Computed values

r2SCAN predicts that Li3NdBi2S6 in #12 has a Li–S nearest-neighbor distance of 2.63 Å, a Bi–S nearest-neighbor distance of 2.80 Å and a Nd–S nearest-neighbor distance of 2.84 Å. r2SCAN predicts that Ag2S2O7 in P-1 has an atomic volume of 13.4 Å³/atom. r2SCAN shifted to the HSE06 gap + SOC predicts that Cs6Po2O in #164 has a refractive index in the long-wavelength limit of 2.18, an optical permittivity ε_opt of 4.74, a RI at 589 nm of 2.50, a Δn(λ → ∞) of 0.032, an optical birefringence at 589 nm of 0.167 and a direct optical absorption onset E_onset at 1 μm⁻¹ of 1.97 eV. r2SCAN+rVV10 predicts that Al2AmBr8 in #13 has an effective density of states for holes at T = 300 K of 1.9e+21 cm^-3 and a splitting between the top valence band and the next same-spin band of 0.00 eV. LDA gives Al2BAs3 in Imm2 (+1.5% shear strain between [001] and [100]) an elastic strain energy of 0.912 meV atom⁻¹ and a shearing stress (τ) of 1.010 GPa. r2SCAN+U predicts that Mn2FeV3(PO4)6 in #1 has a number of electrons in occupied 3d states per Mn atom of 5.1, a band center ε_3d − E_VBM of occupied Mn states of -3.09 eV, a number of electrons in occupied 3d states per Fe atom of 5.6, a band center ε_3d − E_VBM of occupied Fe states of -7.12 eV, a number of electrons in occupied 3d states per V atom of 2.9 and a band center ε_3d − E_VBM of occupied V states of -3.75 eV. HSE06 predicts that CsAgCdO2 in #12 (remark: doubtful) has a hole effective mass m_h* harmonically averaged over directions of 1.556 mₑ. r2SCAN with HSE06 band edges gives P_Si in sillenite-type bismuth silicon oxide (under the most favorable growth conditions for the defect) a formation energy (charge +1, Fermi level at VBM) of -2.76 eV and a formation energy (charge 0, Fermi level at VBM) of 0.84 eV. HSE06 gives N on O's site next to Sn on Zn's site in wurtzite ZnO in P63mc a total magnetization for charge state q = +1 of 0 μ_B. r2SCAN+rVV10 predicts that glassy Sn13Ge37Te29Se21 (remark: a learned potential made the glass; this method failed its lab check; its conductivities tend to be low) has a κ_AF at 600 K of 0.174 W/mK. r2SCAN + SOC predicts that SrAu2O4 in #88 has a n_i at 900 K of 1.1e+16 cm^-3. r2SCAN gives aluminum sulfide in #122 an atomic volume of 47.7 Å³/atom.